Simulation summary

[r2SCAN with HSE06 band edges] Ga2SiSe (space group I-42d, #122), Si antisite on the Se site (Si_Se), at the allowed chemical potentials that minimize its formation energy: formation energy for E_F in the middle of the band gap = 0.80 eV
[r2SCAN+rVV10 with HSE06 band edges] Tl2SiS3 (space group P-1, #2), Tl antisite on the S site (Tl_S), Wyckoff position 2i (0.13, 0.51, 0.23), at the chemical potential limit that most favours the defect (remark: further charges may be stable): formation energy for E_F in the middle of the band gap = 1.35 eV
[r2SCAN with HSE06 band edges] CuGaSeS (space group I212121), interstitial H, in the growth that favours it most: formation energy for E_F in the middle of the band gap = 1.89 eV
[r2SCAN with HSE06 band edges] NaPO3 (sodium metaphosphate) (space group P-1, #2), Li substitutional on Na (Li_Na), Wyckoff position 2i (0.42, 0.74, 0.7), at the chemical potential limit that most favours the defect: formation energy for E_F in the middle of the band gap = 0.20 eV